Simulation summary

When monoclinic iron ditelluride (space group C2/m, #12) is calculated with r2SCAN, the worst-axis resistivity scaling figure of merit ρ_0 × λ is 81.8 ×10⁻¹⁶ Ω m².
We ran HSE06 on monoclinic Cr₃O₅ (space group C2/c, #15) and found that its calculated E_gap is 0.14 eV.
When orthorhombic KYPaS₄ (space group Imma, #74) is calculated with r2SCAN+rVV10 shifted to the HSE06 gap, the calculated absorption edge offset above E_g is 0.03 eV, the direct absorption onset at α = 10 μm⁻¹ is 4.54 eV, the linear absorption coefficient (direct transitions, 589 nm) is 2.5 per μm and the ideal solar cell efficiency for a 0.5 μm thick absorber with direct absorption only is 20.0 %.
When Ti2GeH (space group I4/mcm) is calculated with r2SCAN, the modulus of elasticity in shear is 105 GPa and the modulus of elasticity in tension is 255 GPa.
We ran r2SCAN on hexagonal Ba₂Pd₇Al₁₂ (space group P6̄, #174) and found that its volume-normalized absorption cross section of a small nanosphere in water (400–700 nm) is 17 μm²/μm³ and its volume-normalized absorption cross section of a small nanosphere in water (700–1350 nm) is 4.8 μm²/μm³.
When the (001) facet of tetragonal LaRh₂Si₂ (space group I4/mmm, #139) (top layer Si, then 2 Rh and, on the other side, top layer La, then Si) is calculated with r2SCAN, the averaged surface energy E_surf is 1.36 J m⁻² and the half the trace of the mean surface stress tensor (tensile positive) is 0.8 N/m.
We ran the study of a defect (r2SCAN, along one configuration coordinate) on a substitutional Mn impurity at the Fe site (Mn_Fe) in triclinic FeSi₆P₄ (space group P1, #1) and found that its width of the acceptor-related luminescence band at room temperature is 0.22 eV and its Huang–Rhys parameter S of the defect center is 3.5.
When Ta3Cr (space group P4/mmm) (-1% biaxial strain in the (100) plane) is calculated with PET-OMat-S (machine-learned potential), the strain energy E_s is 2.570 meV per atom and the mean in-plane stress σ_∥ (positive = tensile) is -2.446 GPa.
We ran r2SCAN on triclinic Li₆CuB₄O₁₀ (space group P1̄, #2) (at a temperature of 300 K) and found that its lattice thermal conductivity (k_L) is 3.8 W/(m K), its phonon thermal conductivity of the isotopically pure crystal is 3.9 W/(m K), its κ_L at 100 nm grain size is 3.1 W/(m K), its lattice component of thermal diffusivity is 1.4 mm²/s, its volumetric specific heat at constant volume is 2.72 MJ/(m³ K) and its mode-heat-capacity-weighted average anharmonic linewidth as a percentage of frequency is 3.3.
When tetragonal Na₂EuSiO₄ (space group I4̄2m, #121) is calculated with r2SCAN shifted to the HSE06 gap, the refractive index perpendicular to the c axis at 589 nm is 1.69 and the refractive index along the c axis at 589 nm is 1.72.
We ran r2SCAN+rVV10 with HSE06 band edges on a H interstitial defect (Hᵢ) in 3R-gallium selenide and found that its trap level E_t − E_v (+/−) is 0.71 eV and its trap depth E_c − E_t (+/−) is 1.13 eV.
When C8H8Br4 (space group P21/c) is calculated with r2SCAN+rVV10, the modulus of elasticity in shear is 7.9 GPa, the modulus of elasticity in tension is 19.6 GPa, the Poisson's ratio (μ) is 0.24, the ρ is 2.73 g/cm^3, the bulk modulus (K) is 12.4 GPa and the A^U is 0.50.
We ran r2SCAN on the (001) facet of orthorhombic Yb₈Si₁₁ (space group Imm2, #44) (top layer Yb, then Yb and 2 Si) and found that its WF is 2.36 eV.
When Im-3m W(111) on Pnma Ir3Si4(100) is calculated with r2SCAN+rVV10, the ideal work of separation (W_sep) is 4.79 J m⁻², the minimum distance across the interface d_min is 2.43 Å and the CPD is -0.45 eV.
When La2O2Te (space group P63/mmc) is calculated with r2SCAN, the vibrational Helmholtz energy A_vib at 50 K is 37 meV per atom, the vibrational Helmholtz energy A_vib at 100 K is 33 meV per atom, the vibrational Helmholtz energy A_vib at 200 K is 16 meV per atom, the vibrational Helmholtz energy A_vib at 298 K is -12 meV per atom, the vibrational Helmholtz energy A_vib at 600 K is -138 meV per atom and the vibrational Helmholtz energy A_vib at 1000 K is -365 meV per atom.
When olivine-type NaTmGeO₄ (at a temperature of 300 K) is calculated with r2SCAN, the phonon frequency below which 50% of the heat is carried for a grain size of 100 nm is 69 cm⁻¹ and the phonon frequency below which 90% of the heat is carried for a grain size of 100 nm is 178 cm⁻¹.
We ran r2SCAN on monoclinic Au₃Ga₂Bi₂ (space group C2/m, #12) and found that its lightness (L*) is 84, its a* value is 1, its color parameter b* is 1 and its colour coordinate C* (CIELAB) is 2.
We ran r2SCAN on MgFeCoP2 (space group I-4m2) and found that its lightness (L*) is 73, its a* value is 6, its color parameter b* is 13 and its colour coordinate C* (CIELAB) is 15.
When monoclinic Y₂Be₂[B₂O₆(OH)](OH)₃ (space group P2₁, #4) is calculated with r2SCAN, the ρ is 3.90 g/cm^3, the energy above the convex hull of competing phases is 38 meV per atom and the energy of cohesion is 5.86 eV atom⁻¹.
We ran r2SCAN on MoRu5Ga4 (space group P4/mmm) and found that its PDOS(E_F) of molybdenum 4d orbitals per eV per atom of Mo is 1.21, its PDOS(E_F) of ruthenium 4d orbitals per eV per atom of Ru is 1.16, its PDOS(E_F) of gallium 4s orbitals per eV per atom of Ga is 0.009 and its PDOS(E_F) of gallium 4p orbitals per eV per atom of Ga is 0.12.
When B substituting for Si at the TiSi(010)/Si(110) interface (at a coverage of 1.59 × 10¹⁴ atoms cm⁻²) is calculated with r2SCAN (remark: an idealized interface; this method failed its lab check), the electron injection barrier at the contact is 0.32 eV and the p-type Schottky barrier height is 0.46 eV.
We ran HSE06 on hexagonal CaZnOTe (space group P6₃mc, #186) and found that its calculated E_g^dir is 2.405 eV.
When tetragonal Cs₃Pb₂I₂Br₅ (space group I4/mmm, #139) is calculated with r2SCAN+rVV10, the effective mass of electrons in the (001) plane is 0.23 m₀ and the electron mass parallel to the c-axis is 5.4 m₀.
We ran r2SCAN+rVV10 on Fm-3m HoS(100) on Fm-3m CdO(100) (remark: this method failed a lab check: work of separation) and found that its ideal work of separation (W_sep) is 2.69 J m⁻².